According to r2SCAN, BaCaCu<sub>2</sub>P<sub>2</sub> [No. 164] has a solar absorptance of an opaque sample of 64 %, a visible light transmission (VLT) through a 10 nm film of 34 %, a hyperbolic window width of 0.19 eV and an average interband ε₂ between 800 and 2500 nm of 1.5.
At the r²SCAN+U level, paramontroseite vanadium(IV) oxide shows a solar absorptance of an opaque sample of 71 %, a visible light transmission (VLT) through a 10 nm film of 83 %, a hyperbolic window width of 0.00 eV and an average interband ε₂ between 800 and 2500 nm of 11.
According to r2SCAN, Tl<sub>3</sub>RhO<sub>6</sub> [No. 148] has a solar absorptance of an opaque sample of 71 %, a visible light transmission (VLT) through a 10 nm film of 47 %, a hyperbolic window width of 0.00 eV and an average interband ε₂ between 800 and 2500 nm of 4.2.
According to r2SCAN, Ti<sub>2</sub>Rh<sub>5</sub>P [No. 55] has a solar absorptance of an opaque sample of 43 %, a visible light transmission (VLT) through a 10 nm film of 14 %, a hyperbolic window width of 0.00 eV and an average interband ε₂ between 800 and 2500 nm of 40.